DFT results

samarium cobaltite perovskite by PBE -> D_calc 7.85 g/cm^3, formation energy with respect to competing phases 10 meV atom⁻¹; vs experimental value: density 8.04 g/cm³ (perovskite, from unit-cell volume)
TlAgOF2 (space group Pnma) by r2SCAN -> D_calc 8.19 g/cm^3, atomization energy per atom 3.18 eV/atom